First-principles data

formula & symmetry & system & method & remark & result & expt. \\
\hline
La$_{2}$CuIrO$_{6}$ & C2/m & - & r²SCAN & - & energy above hull (E$_{hull}$) 36 meV/atom; atomization energy per atom 5.87 eV per atom; density 8.28 g/cc; formation energy with SOC -2.294 eV per atom; binding energy per atom relative to free atoms (SOC included) 5.80 eV per atom & - \\
K$_{2}$PaNpO$_{6}$ & Fm$\bar{3}$m & - & HSE06 & - & computed band gap 2.79 eV & - \\
LaRuPd2Al4 & R-3m & - & r²SCAN & - & real part of the dielectric constant at a wavelength of 633 nm 1.6; imaginary dielectric function ε$_{2}$(633 nm) 15 & - \\
Ca$_{2}$Pd$_{3}$Sn & R$\bar{3}$m & - & r²SCAN & - & unscreened free-electron (Drude) plasma energy 4.00 eV; smallest principal Drude plasma energy ħω_p 3.38 eV; lowest bulk plasmon energy 8.53 eV; plasmonic quality factor −ε$_{1}$/ε$_{2}$ at 633 nm 0.80; percentage of solar radiation absorbed by an opaque slab 36 %; daylight transmittance of a 10 nm film 38 % & - \\
TiZnSn & Amm2 & - & r²SCAN & - & wavelength of the dip in reflectivity 440 nm; reflectivity at the dip 47 % & - \\
LaGd$_{3}$O$_{4}$Br$_{4}$ & Amm2 & 155Gd Mössbauer parameters & r2SCAN+rVV10 & - & site-averaged isomer shift δ$_{IS}$ (rel. to SmPd$_{3}$ source) 0.53 mm/s & - \\
Mg$_{3}$As$_{2}$ & Ia$\bar{3}$ & native As interstitial & r2SCAN with HSE06 band edges & further charges may be stable & no. of unpaired e⁻ (charge +3) 0.00; no. of unpaired e⁻ (charge +2) 1; no. of unpaired e⁻ (charge 0) 1; no. of unpaired e⁻ (charge -1) 0.00 & - \\
γ-MnS & P63mc & - & r2SCAN and HSE06 & - & maximum longitudinal piezoelectric stress coefficient 0.27 C/m²; effective d$_{33}$ along the optimum direction 6.0 pC/N; largest shear component of the piezoelectric strain tensor 8.8 pC/N; abs(d$_{h}$) 1.0 pC/N; piezoelectric voltage constant g$_{33}$ maximized over crystal orientation 82.4 mV m/N; largest electromechanical coupling k_t² 1.1 % & - \\
LiAlC4N4 & P-43m & - & r²SCAN & doubtful & reciprocal of the direction-averaged inverse hole effective mass 7.934 m0 & - \\
Pb$_{5}$Zr$_{3}$Ti$_{2}$O$_{15}$ & Cmm2 & - & r²SCAN & - & hole effective mass along the a axis 0.49 m0; effective hole mass parallel to b 0.52 m0; hole effective mass along c 1.2 m0 & - \\
V$_{4}$Rh & C2/m & - & BEEF-vdW & - & minimum optical phonon frequency ω$_{min}$ at the Γ point (imaginary modes negative) 138.6 cm^-1 & - \\
CoGa$_{3}$ & Cmcm & - & r²SCAN & - & rigidity modulus 54.6 GPa; tensile modulus 141 GPa; Poisson ratio 0.29; density 7.81 g/cc; B 108 GPa; universal anisotropy 1.7 & - \\
AgCuAs₂O₆ & C2/c, no. 15 & - & r²SCAN & - & E(VB) − E(VB−1) 0.00 eV & - \\
CsKNa$_{2}$Te$_{2}$ & P4mm & - & r²SCAN & - & volume per atom 38.2 Å^3/atom & - \\
Cs2Se2S & Pmc21 & (001) surface & r²SCAN & - & surface energy 0.16 J/m2 & - \\
BaMoSbO$_{6}$ & P312 & - & HSE12 & - & DOS near E$_{F}$ (about ±0.4 eV) 0.191 states/eV per atom & - \\
2-MnP$_{4}$ & - & - & r²SCAN & - & rigidity modulus 125 GPa; tensile modulus 291 GPa; Poisson ratio 0.16; density 4.10 g/cc; B 144 GPa; universal anisotropy 0.34 & density = 4.065 g/cm³ (triclinic 2-layer (2L), 298 K, X-ray density) \\
BiSnSbO$_{6}$ & P$\bar{3}$1c & Nb-on-Sn substitution & DD-RSH-CAM & - & donor level (+1/0) above E$_{v}$ 3.15 eV; acceptor level (0/-1) above E$_{v}$ 4.21 eV & - \\
SrCaTi$_{2}$O$_{6}$ & Pmc2$_{1}$ & p-type conduction & r2SCAN with spin–orbit coupling & - & S at carrier concentration 1e+18 cm⁻³ and T = 900 K 875 μV/K; S at carrier concentration 1e+19 cm⁻³ and T = 900 K 676 μV/K; S at carrier concentration 1e+20 cm⁻³ and T = 900 K 478 μV/K; S at carrier concentration 1e+21 cm⁻³ and T = 900 K 280 μV/K & - \\
Mg$_{3}$BN$_{3}$ & P4/mmm & B-on-N antisite defect, site 2g at 0 0 0.33, in the growth that favours it most & r2SCAN with HSE06 band edges & further charges may be stable & defect formation enthalpy with the Fermi energy at midgap 3.13 eV & - \\
(10$\bar{1}$0)-oriented URhIn surface & P$\bar{6}$2m & top layer a half-occupied layer of URhIn, then In & r²SCAN & - & on-site magnetic moment μ of the outermost U atoms 2.33 Bohr magnetons & - \\
quartz (SiO$_{2}$) & P3$_{2}$21 & defect pair of a F-on-O substitution and a F-on-O substitution & r²SCAN & - & metastable double donor level (+2/+1) above E$_{v}$ 3.84 eV; metastable donor level (+1/0) above E$_{v}$ 1.19 eV; metastable acceptor level (0/-1) above E$_{v}$ 6.75 eV; metastable double acceptor level (-1/-2) above E$_{v}$ 5.69 eV & - \\
Cu$_{3}$PuSe$_{3}$ & R$\bar{3}$ & - & r²SCAN & - & volume per atom 20.4 Å^3/atom & - \\
BiSe2 & C2/m & Bi 4f7/2 core level & HSE06 & - & E$_{B}$ referred to the valence-band maximum (VBM) 156.27 eV & - \\